{"formula": "CdZn5S4Te2", "sg": "R3", "xc": "vdW-DF-cx", "conventional cell volume (hexagonal axes, Z = 3) [Å³]": 828.1}
{"formula": "AgAl3P2Te2", "sg": "P-4m2", "xc": "PET-OMat-S (machine-learned potential)", "conventional cell volume (Z = 1) [Å³]": 205.3}